Simulation summary

| Compound | Space group | Functional | Result |
|---|---|---|---|
| LaAlF₆(112̄0) surface | R3̄ | r2SCAN+rVV10 | γ_surf 0.59 J m⁻² |
| CsRbCaBr₂Cl₂ | Cmcm | r²SCAN | ΔHf -2.36 eV per atom |